Calculated properties

Tl2SeO3 [C2/m]
functional: r2SCAN+rVV10
ionisation energy of the monolayer: 5.46 eV
monolayer EA: 1.69 eV
geometric thickness of one layer (without vdW radii): 5.06 Å
center-to-center distance between adjacent layers in the bulk: 5.74 Å
shortest interlayer contact: 2.84 Å

TiSnS4 [C2/m]
functional: r2SCAN+rVV10
ionisation energy of the monolayer: 6.73 eV
monolayer EA: 6.36 eV
geometric thickness of one layer (without vdW radii): 2.88 Å
single-layer strain on separation from the parent crystal: 0.0 %
center-to-center distance between adjacent layers in the bulk: 5.85 Å
shortest interlayer contact: 3.56 Å

Sn3TeS8 [R-3m]
functional: r2SCAN+rVV10
ionisation energy of the monolayer: 6.11 eV
monolayer EA: 5.14 eV
geometric thickness of one layer (without vdW radii): 2.99 Å
single-layer strain on separation from the parent crystal: -0.2 %
center-to-center distance between adjacent layers in the bulk: 6.01 Å
shortest interlayer contact: 3.66 Å